Computed values

Compound; Space group; Case; Method; Remark; Absorption onset (α = 1 μm⁻¹) [eV]
InSiTe3; R-3; gap: HSE06, wavelength: 589, thickness: 50; r2SCAN+rVV10 with independent particles and HSE06's gap, where absorption reaches 1 per μm; by direct transitions alone, 0.15 eV above the indirect gap; 1.48